When Al2CoPd6 (Fmmm) is calculated with r²SCAN (remark: not the ground state), the total magnetic moment is 2.23 μB/formula unit.